Computed values

Calculations on LaRh₂Pt₃ (Cmmm, orthorhombic) with r2SCAN yield a conventional cell volume (12 atoms) of 217.4 Å³. With r2SCAN, we obtain for AgAuGa2S4 (I-4) a conventional cell volume of 341.1 Å³, a number of formula units Z of 2 and a volume per atom of 21.32 Å³. Calculations on KBa₂Cu₃P₃ (P6̄m2, hexagonal) with r2SCAN+rVV10 yield a conventional cell volume of 205.0 Å³ and a number of atoms in the cell of 9. With EAM (force field), we obtain for Fe3CoNi8 (P2/m) a conventional cell volume (12 atoms) of 133.4 Å³. With r2SCAN+D3(BJ), we obtain for pseudobrookite-type Al₂TiO₅ a conventional cell volume of 322.0 Å³ and a number of formula units Z of 4. Calculations on ordered Ta₀.₅Nb₀.₅C (P4/mmm, tetragonal) with PET-OMat-S (machine-learned potential) yield a conventional cell volume (4 atoms) of 45.31 Å³. With r2SCAN, we obtain for NaBaAgHfSe₄ (I4̄, tetragonal) a conventional cell volume of 468.1 Å³ and a number of formula units Z of 2. Calculations on CdPd₂Te₆ (C2/m, monoclinic) with r2SCAN+rVV10 yield a conventional cell volume (Z = 2) of 466.9 Å³ and a volume per atom of 25.94 Å³. With LDA, we obtain for Al₈Te₃Se₃S₂ (P3m1, trigonal) a conventional cell volume of 406.0 Å³ and a number of atoms in the cell of 16. With r2SCAN, we obtain for Ti4TaIr3 (I4/mmm) a conventional cell volume of 243.3 Å³, a number of atoms in the cell of 16 and a volume per atom of 15.21 Å³. With r2SCAN+rVV10, we obtain for TlAs (P1̄, triclinic) a conventional cell volume of 109.0 Å³ and a number of formula units Z of 2. With PBE, we obtain for K₂LiVSe₄ (Fddd, orthorhombic) a conventional cell volume (64 atoms) of 1917 Å³.